DFT results

crystal  symmetry  system  functional  result
orthorhombic barium metasilicate  -  conduction-band electrons  HSE06 with spin–orbit coupling  Seebeck coefficient S at T = 900 K and doping concentration 1e+18 cm⁻³ -531 uV/K; Seebeck coefficient S at T = 900 K and doping concentration 1e+19 cm⁻³ -334 uV/K; Seebeck coefficient S at T = 900 K and doping concentration 1e+20 cm⁻³ -154 uV/K
La4SSeTe2  P2/m  neutral La vacancy (V(La)) (next to 1 S, 2 Se and 3 Te), 32-atom host supercell  r2SCAN  mean radial shift ⟨Δr⟩ of the defect's first neighbours (negative if inward) -0.018 Å; maximum host-atom displacement 0.124 Å
TaIrSn  F-43m  -  PBEsol  conduction-band effective mass 0.27 m_e
Cs2PbCl6(100) covered by SiO2(100) (I-42d)  -  -  r2SCAN+rVV10  shortest interfacial contact distance 2.08 Å
o-FeLuO3  -  -  r2SCAN+U  bulk modulus 199 GPa
CuKO3Rb4  Immm  -  r2SCAN+rVV10  total magnetic moment per atom 0.00 μ_B/atom
AgO8S2Zn  C2/m  -  r2SCAN  average volume per atom 12.2 Å³/atom
Cu4In2ScTi(001) surface  P4/mmm  terminated by 2 Cu over TiIn  r2SCAN  E_vac − E_F 4.53 eV
Co2IrNb  Amm2  -2% [010] uniaxial strain  optB88-vdW  average DOS within approximately ±0.2 eV of the Fermi level 0.819 states/eV per atom
N3Ta2Ti2  I4/mmm  -  PBEsol+DMFT  largest screened d-shell local moment in the paramagnetic phase 0.093 μ_B; maximum equal-time d-shell moment 1.467 μ_B; quasi-particle mass in units of the bare band mass 1.102
NaPt2Si2  I4/mmm  -  r2SCAN  calculated density 9.29 g/cm^3; atomisation energy per atom 5.00 eV atom⁻¹; N(E_F) 0.441 per eV per atom
Pd15InSn4  P4/mmm  -  r2SCAN  Sn 5s PDOS per atom integrated over occupied states 1.4; normalized first moment of the occupied Sn 5s projected density of states about E_F -7.46 eV; Sn 5p PDOS per atom integrated over occupied states 2.4; normalized first moment of the occupied Sn 5p projected density of states about E_F -4.16 eV